Simulation summary

compound, symmetry, case, theory, remark, result
wurtzite AlN, P6_3mc, Zn–Ti complex (Zn_{Al}–Ti_{Al}), r²SCAN, -, "lowest energy found relative to the nearest pair (charge 0, 4.37 Å apart) 0.27 eV"
diamond cubic Si, Fd-3m, B–vacancy pair (V_{Si}–B_{Si}), r²SCAN, -, "lowest energy found relative to the nearest pair (charge -1, 3.85 Å apart) 0.05 eV; lowest energy found relative to the nearest pair (charge -1, 4.52 Å apart) 0.19 eV; lowest energy found relative to the nearest pair (charge -1, 5.45 Å apart) 0.18 eV"
wurtzite ZnO, P6_3mc, N–Ga complex (N_{O}–Ga_{Zn}), r²SCAN, -, "lowest energy found relative to the nearest pair (charge 0, 3.23 Å apart) 0.48 eV; lowest energy found relative to the nearest pair (charge 0, 3.79 Å apart) 0.51 eV; lowest energy found relative to the nearest pair (charge 0, 4.57 Å apart) 0.54 eV"
c-In2O3, -, vacancy–Ti complex (V_{O}–Ti_{In}), r²SCAN, -, "lowest energy found relative to the nearest pair (charge +3, 3.83 Å apart) 0.31 eV; lowest energy found relative to the nearest pair (charge +3, 4.03 Å apart) 0.25 eV; lowest energy found relative to the nearest pair (charge +3, 4.28 Å apart) 0.19 eV; lowest energy found relative to the nearest pair (charge +3, 4.3 Å apart) 0.15 eV; lowest energy found relative to the nearest pair (charge +3, 4.31 Å apart) 0.27 eV; lowest energy found relative to the nearest pair (charge +3, 4.34 Å apart) 0.28 eV"
zinc-blende InP, F-43m, Sn–P complex (Sn_{In}–P_{In}), r²SCAN, -, "lowest energy found relative to the nearest pair (charge +3, 5.91 Å apart) -0.19 eV"
monoclinic HfO2, P2_1/c, Sc–La complex (Sc_{Hf}–La_{Hf}), r²SCAN, -, "lowest energy found relative to the nearest pair (charge -2, 4.54 Å apart) 0.00 eV"
C, Fd-3m, As on C's site next to Sn on C's site, r²SCAN, As_C–Sn_C(+1) may not be converged, "lowest energy found relative to the nearest pair (charge +1, 2.52 Å apart) -2.94 eV; lowest energy found relative to the nearest pair (charge +1, 2.95 Å apart) -3.23 eV; lowest energy found relative to the nearest pair (charge +1, 3.56 Å apart) -2.89 eV"
wurtzite GaN, P63mc, B on Ga's site next to Sc on Ga's site, r²SCAN, -, "lowest energy found relative to the nearest pair (charge 0, 4.5 Å apart) 0.13 eV"
zinc-blende GaP, F-43m, Te–N complex (Te_{P}–N_{P}), r²SCAN, -, "lowest energy found relative to the nearest pair (charge +1, 5.45 Å apart) 0.04 eV"